Simulation summary

Formula; Space group; Method; Total magnetic moment per formula unit [Bohr magnetons]
Ge2TeSe; R-3m; r2SCAN; 0.00